DFT-HSE06 run on CdSiSb₂ [I4̄2d, tetragonal], indium-for-cadmium substitution finished: transition level ε(0/+1) measured from the VBM = 0.94 eV, transition level ε(0/+1) measured down from the CBM = 0.00 eV
r²SCAN with HSE06 band edges run on Ga₂S₃ [Imm2, orthorhombic], chromium-for-gallium substitution finished: transition level ε(0/+1) measured from the VBM = 0.34 eV, transition level ε(0/+1) measured down from the CBM = 2.25 eV, transition level ε(−1/0) measured from the VBM = 1.36 eV, transition level ε(−1/0) measured down from the CBM = 1.22 eV, transition level ε(−2/−1) measured from the VBM = 2.52 eV, transition level ε(−2/−1) measured down from the CBM = 0.06 eV
r²SCAN with HSE06 band edges run on YPtSb [F-43m], O on Sb's site finished: transition level ε(−1/0) measured from the VBM = 0.23 eV, transition level ε(−1/0) measured down from the CBM = 0.56 eV
r²SCAN with HSE06 band edges run on BeZnGe₂As₄ [I4̄2m, tetragonal], aluminum-for-beryllium substitution finished: transition level ε(0/+1) measured from the VBM = 0.45 eV, transition level ε(0/+1) measured down from the CBM = 0.01 eV
DFT-r2SCAN run on 4H-SiC [P63mc], interstitial F next to interstitial F (remark: the host may rearrange around F_i–F_i(+2)) finished: transition level ε(0/+2) measured from the VBM = 0.40 eV
r²SCAN with HSE06 band edges run on ordered Sc₀.₅Al₀.₅N [Pmc2₁, orthorhombic], scandium vacancy defect finished: transition level ε(+2/+3) measured from the VBM = 0.86 eV, transition level ε(+2/+3) measured down from the CBM = 3.36 eV, transition level ε(−2/−1) measured from the VBM = 1.65 eV, transition level ε(−2/−1) measured down from the CBM = 2.57 eV, transition level ε(−3/−2) measured from the VBM = 2.07 eV, transition level ε(−3/−2) measured down from the CBM = 2.16 eV
r²SCAN with HSE06 band edges run on Y2O2Te [I4/mmm], O vacancy (remark: further charges may be stable) finished: transition level ε(+1/+2) measured from the VBM = 0.52 eV, transition level ε(+1/+2) measured down from the CBM = 1.13 eV, transition level ε(0/+1) measured from the VBM = 1.40 eV, transition level ε(0/+1) measured down from the CBM = 0.26 eV
r²SCAN+rVV10 with HSE06 band edges run on zinc-blende CdTe [F-43m], interstitial Cd (remark: further charges may be stable) finished: transition level ε(+1/+2) measured from the VBM = 1.19 eV, transition level ε(+1/+2) measured down from the CBM = 0.38 eV, transition level ε(0/+1) measured from the VBM = 1.30 eV, transition level ε(0/+1) measured down from the CBM = 0.27 eV
DFT-HSE06 run on PdTiO₄ [I4₁md, tetragonal], nitrogen-for-oxygen substitution, Wyckoff site 8b, x = 0, y = 0.31, z = 0.99 finished: transition level ε(−1/0) measured from the VBM = 2.15 eV, transition level ε(−1/0) measured down from the CBM = 0.01 eV
DFT-r2SCAN run on cubic Sc₂O₃ [Ia3̄, cubic], vacancy-zirconium pair (Vac_{Sc}–Zr_{Sc}) (remark: the host may rearrange around Zr_Sc–v_Sc(+1)) finished: transition level ε(−2/+1) measured from the VBM = 0.76 eV
DFT-HSE06 run on titanite-type CaAlSiO₄F, hydrogen at an interstitial site finished: transition level ε(−1/+1) measured from the VBM = 4.71 eV, transition level ε(−1/+1) measured down from the CBM = 2.55 eV
r²SCAN+rVV10 with HSE06 band edges run on K2GeAs2 [Ibam], C on As's site finished: transition level ε(−1/0) measured from the VBM = 0.87 eV, transition level ε(−1/0) measured down from the CBM = 0.71 eV
DD-RSH-CAM run on Ba₆Te₃SeS₂ [C2/m, monoclinic], nitrogen-for-tellurium substitution, 4g site at (0, 0.34, 0) finished: transition level ε(0/+1) measured from the VBM = 1.42 eV, transition level ε(0/+1) measured down from the CBM = 1.45 eV, transition level ε(−1/0) measured from the VBM = 1.97 eV, transition level ε(−1/0) measured down from the CBM = 0.91 eV
r²SCAN with HSE06 band edges run on Cu₂SiS₃ [Cmc2₁, orthorhombic], sulfur vacancy defect, Wyckoff site 8b, x = 0.16, y = 0.18, z = 0.38 (remark: further charges may be stable) finished: transition level ε(−1/0) measured from the VBM = 1.64 eV, transition level ε(−1/0) measured down from the CBM = 0.75 eV, transition level ε(−2/−1) measured from the VBM = 1.75 eV, transition level ε(−2/−1) measured down from the CBM = 0.64 eV
DFT-HSE06 run on ferroelectric LiTaO3 [R3c], Ta on Li's site finished: transition level ε(+2/+4) measured from the VBM = 4.36 eV, transition level ε(+2/+4) measured down from the CBM = 1.04 eV
DFT-HSE06 run on La₃SbS₆ [Cmc2₁, orthorhombic], lanthanum self-interstitial finished: transition level ε(+1/+3) measured from the VBM = 0.78 eV, transition level ε(+1/+3) measured down from the CBM = 1.20 eV
DFT-HSE06 run on Hg₂ZnTe₃ [Cc, monoclinic], mercury self-interstitial (remark: further charges may be stable) finished: transition level ε(+1/+2) measured from the VBM = 0.65 eV, transition level ε(+1/+2) measured down from the CBM = 0.01 eV, transition level ε(0/+1) measured from the VBM = 0.66 eV, transition level ε(0/+1) measured down from the CBM = 0.00 eV
r²SCAN+rVV10 with HSE06 band edges run on Ba2OSe [Pmn21], Se vacancy (remark: further charges may be stable) finished: transition level ε(+1/+2) measured from the VBM = 1.47 eV, transition level ε(+1/+2) measured down from the CBM = 1.43 eV, transition level ε(0/+1) measured from the VBM = 2.59 eV, transition level ε(0/+1) measured down from the CBM = 0.31 eV
PBE0 run on monoclinic ZrO₂, hydrogen-strontium pair (Hᵢ–Sr_{Zr}) finished: transition level ε(−3/−1) measured from the VBM = 4.76 eV
DFT-r2SCAN run on ferroelectric orthorhombic HfO₂, zirconium-aluminum pair (Zr_{Hf}–Al_{Hf}) finished: transition level ε(0/+1) measured from the VBM = -0.12 eV, transition level ε(−1/0) measured from the VBM = 0.33 eV
r²SCAN+rVV10 with HSE06 band edges run on ZrS₃ [P2₁/m, monoclinic], zirconium vacancy defect (remark: further charges may be stable) finished: transition level ε(0/+1) measured from the VBM = 0.35 eV, transition level ε(0/+1) measured down from the CBM = 1.63 eV, transition level ε(−1/0) measured from the VBM = 0.92 eV, transition level ε(−1/0) measured down from the CBM = 1.06 eV, transition level ε(−2/−1) measured from the VBM = 1.96 eV, transition level ε(−2/−1) measured down from the CBM = 0.02 eV
DFT-r2SCAN run on amorphous ZrSiO4, N on O's site, mean over sites (remark: the same calculation in HSE06 failed its lab check; a learned potential made the glass) finished: transition level ε(0/+1) measured from the VBM = 1.06 eV, transition level ε(−1/0) measured from the VBM = 1.41 eV, transition level ε(−1/+1) measured from the VBM = 1.24 eV
r²SCAN with HSE06 band edges run on GaAl₂As₃ [Cc, monoclinic], arsenic-on-gallium antisite defect finished: transition level ε(+1/+2) measured from the VBM = 0.54 eV, transition level ε(+1/+2) measured down from the CBM = 1.54 eV, transition level ε(0/+1) measured from the VBM = 0.99 eV, transition level ε(0/+1) measured down from the CBM = 1.09 eV, transition level ε(−1/0) measured from the VBM = 2.00 eV, transition level ε(−1/0) measured down from the CBM = 0.08 eV
r²SCAN with HSE06 band edges run on β-CdP₂, carbon-for-phosphorus substitution, Wyckoff site 8b, x = 0.02, y = 0.02, z = 0.63 finished: transition level ε(0/+1) measured from the VBM = 0.47 eV, transition level ε(0/+1) measured down from the CBM = 1.67 eV, transition level ε(−1/0) measured from the VBM = 0.62 eV, transition level ε(−1/0) measured down from the CBM = 1.52 eV